| Crystal | Symmetry | Method | Result |
|---|---|---|---|
| ZrAuAg2 | I4/mmm | PBEsol | cell volume (Z = 2) 141.7 Å³; volume per atom 17.71 Å³ |
| AgCu₂La₈ | No. 12 | r2SCAN | unit cell volume (Z = 2) 675.7 Å³ |
| CGeSi₉Sn | No. 8 | r2SCAN | volume of the conventional unit cell (24 atoms) 468.9 Å³; volume per atom 19.54 Å³ |
| Li₂₄Nb₇O₃₂Pt | No. 160 | r2SCAN | unit cell volume (hexagonal axes, Z = 3) 1774 Å³ |